Computed values

We ran r²SCAN on CaAg4Au8 in I4/mmm and found that its energy above hull is 71 meV/atom, its cohesive energy is 3.33 eV/atom, its states at Fermi level is 0.24 per eV per atom, its unenhanced Sommerfeld coefficient is 7.4 mJ/(mol K²), its density is 13.75 g/cm³ and its formation energy with spin-orbit coupling is -0.167 eV/atom.
We ran r²SCAN on vanadium chromium silicide (V3Cr3Si2) in Pmm2 and found that its energy above hull is 10 meV/atom, its cohesive energy is 4.61 eV/atom, its states at Fermi level is 0.41 per eV per atom, its unenhanced Sommerfeld coefficient is 7.76 mJ/(mol K²) and its density is 6.31 g/cm³.
When yttrium rhodium silicide (Y2RhSi2) in P4/mbm is calculated with r²SCAN, the energy above hull is 62 meV/atom, the cohesive energy is 5.58 eV/atom, the states at Fermi level is 0.47 per eV per atom, the unenhanced Sommerfeld coefficient is 5.55 mJ/(mol K²) and the density is 5.85 g/cm³.
We ran r2SCAN+U on TaCe3O6Br3 in P6_3/m and found that its energy above hull is 0.0 meV/atom, its states at Fermi level is 1.07 per eV per atom, its unenhanced Sommerfeld coefficient is 32.6 mJ/(mol K²), its density is 7.14 g/cm³ and its states at Fermi level with spin-orbit coupling is 1.07 per eV per atom.